Calculated properties

When a film of tetragonal TeO₂ (101) on cubic Pd (110) is calculated with r²SCAN+rVV10 (remark: an idealized interface; this method failed its lab check), the inverse interface capacitance with frozen ions is -1.8 m²/F and the added equivalent oxide thickness with frozen ions is -0.6 Å.
We ran r²SCAN+rVV10 on a film of orthorhombic PbZrO₃ (001) (distorted by relaxation) on hexagonal MoN (10-10) (remark: an idealized interface; this method failed its lab check) and found that its inverse interface capacitance with frozen ions is 0.0 m²/F and its added equivalent oxide thickness with frozen ions is 0.0 Å.
When a film of cubic La₂Zr₂O₇ (110) on cubic RuAl (110) is calculated with r²SCAN+rVV10 (remark: an idealized interface; this method failed its lab check), the inverse interface capacitance with frozen ions is 2.6 m²/F and the added equivalent oxide thickness with frozen ions is 0.9 Å.
When a film of tetragonal Zr₃GeO₈ (101) on cubic Pt (111) is calculated with r²SCAN+rVV10 (remark: an idealized interface; this method failed its lab check), the inverse interface capacitance with frozen ions is 1.0 m²/F and the added equivalent oxide thickness with frozen ions is 0.3 Å.